AgBSe2 [Pna2_1, orthorhombic] | r²SCAN | unit cell volume: 309.6 Å³ | number of atoms in the cell: 16
CCl3F3Sn [C2/m, monoclinic] | PET-MAD-S 1.6+D3(BJ) (machine-learned potential) | volume of the conventional unit cell: 742.7 Å³ | number of formula units Z: 4
Bi3Ge2O10Sb [P1, triclinic] | MACE-MPA-0+D3(BJ) (machine-learned potential) | volume of the unit cell: 234.2 Å³ | number of atoms in the cell: 16
ordered Zr0.75Ti0.25O2 [Pm-3m, cubic] | r2SCAN+D3(BJ) | cell volume: 125.7 Å³ | number of atoms in the cell: 12 | volume per atom: 10.47 Å³
C3N3OSc8 [R-3m, rhombohedral] | r²SCAN | unit cell volume (hexagonal axes): 572.9 Å³ | number of atoms in the cell: 45
barium germanate (BaGeO3) [Amm2, orthorhombic] | AM05 | unit-cell volume: 142.1 Å³ | number of atoms in the cell: 10 | volume per atom: 14.21 Å³
B1 barium selenide | vdW-DF3-opt1 | unit-cell volume (8 atoms): 283.6 Å³ | volume per atom: 35.45 Å³
AlCu [P4/mmm, tetragonal] | MS-PBEl | unit cell volume (2 atoms): 26.22 Å³ | volume per atom: 13.11 Å³
NbS2ICl [Cm] | r2SCAN+rVV10 | cell volume V: 486.0 Å³ | number of atoms in the cell: 20
Ag2CaLa [Fm-3m, cubic] | r²SCAN | volume of the conventional unit cell (16 atoms): 421.4 Å³ | volume per atom: 26.34 Å³
CaYPt4In2 [P-6m2] | PET-OMat-S (machine-learned potential) | cell volume (Z = 1): 166.9 Å³ | volume per atom: 20.86 Å³
BiBrIPTe2 [Pm, monoclinic] | PET-OMat-S+D3(BJ) (machine-learned potential) | unit cell volume (6 atoms): 190.8 Å³